First-principles data

Q: What does r²SCAN+rVV10 give for Li12Cs2Te7 in P-3?
A: The Li–Te nearest-neighbor distance is 2.72 angstrom and the Cs–Te nearest-neighbor distance is 3.74 angstrom.

Task: estimate the r²SCAN with HSE06 band edges result for interstitial Si in Ca5Si2N6 in C2/m.
Answer: number of unpaired electrons (q = +4) 0.00, number of unpaired electrons (q = +2) 0.00, number of unpaired electrons (q = +1) 1, number of unpaired electrons (q = -1) 1 and number of unpaired electrons (q = -2) 0.00

Q: What does r²SCAN+U+rVV10 give for Cs3NaTi2Cl9 in C2/m?
A: The formation enthalpy is -2.1 eV atom⁻¹.

Q: What does r²SCAN give for Li7N2H in R-3m?
A: The electron DOS mass m_de is 1.1 m_0, the electron effective density of states (Nc) at 300 K is 2.7e+19 cm⁻³, the E_CB2 − E_CB1 is 1.62 eV, the hole effective mass m_p* is 1.6 m_0, the m_h* (DOS) is 4.3 m_0 and the valence band effective density of states N_v at 300 K is 2.2e+20 cm⁻³.

Task: estimate the r²SCAN result for Fe8N in I4/mmm.
Answer: logarithmic volume derivative of the magnetic moment 0.48 and bulk modulus B 195 GPa

Task: estimate the r²SCAN result for TaTiC2 in P4/mmm (temperature: 600 K) (remark: metallic, and in good metals electrons carry most of the heat; by r2SCAN, their part is 49 W/(m K) at 300 K; the lattice part leaves out scattering by electrons, so may be too high).
Answer: lattice contribution to the thermal conductivity 15 W/(m·K), k_L (no isotope scattering) 15 W/(m·K), lattice thermal conductivity κ_L for 100 nm grains 9.4 W/(m·K), lattice thermal diffusivity α_L 4.3 mm²/s, C_V per unit volume 3.53 MJ/(m³ K) and heat-capacity-weighted anharmonic phonon linewidth as a percentage of frequency 1.5

Task: estimate the r²SCAN+rVV10 with HSE06 band edges result for P63mc MoN(10-10) on F-43m BeS(110) (remark: this method failed a lab check: a barrier's change between two metals on one substrate).
Answer: φ_Bn 1.88 eV and φ_Bp 2.20 eV

Task: estimate the r²SCAN with HSE06 band edges result for C on Sn's site in half-Heusler TaCoSn in F-43m (in the growth that favours it most) (remark: further charges may be stable).
Answer: E_form at the VBM (q = 0) 5.17 eV, E_form at the VBM (q = -1) 6.75 eV and E_form at the VBM (q = -2) 8.25 eV

Q: What does r²SCAN give for the Te-Zn pair (Te_Si–Zn_Si) in diamond cubic Si?
A: The pair binding energy (> 0 is attractive) for (Te_Si–Zn_Si)^+ formed from Te_Si^2+ + Zn_Si^- is 1.77 eV and the pair binding energy (> 0 is attractive) for (Te_Si–Zn_Si)^0 formed from Te_Si^2+ + Zn_Si^2- is 2.29 eV.

Q: What does r²SCAN give for Hg3K3Rb3Te2Se in Imm2 (4 GPa)?
A: The volume is 31 Å3/atom.

Q: What does GGA-PBEsol give for Ir4MnCe2As3 in P-4m2 (remark: not the ground state)?
A: The transverse sound velocity v_t of the polycrystalline aggregate is 2.363 km/s and the θ_D from elastic constants is 304.6 K.

Q: What does r²SCAN+rVV10 give for Rb3Np3VS8 in R-3m?
A: The electron DOS mass m_de is 4.1 m_0, the electron effective density of states (Nc) at 300 K is 2.1e+20 cm⁻³, the spacing of the two lowest conduction bands in the spin channel of the CBM is 0.00 eV, the opposite-spin CB edge relative to the overall CB minimum is 0.90 eV, the hole effective mass m_p* is 5.6 m_0 and the m_h* (DOS) is 5.3 m_0.